First-principles data

K₂NaCdCl₅ in Cmc2₁ by r2SCAN+rVV10 → distance to the next valence band 0.00 eV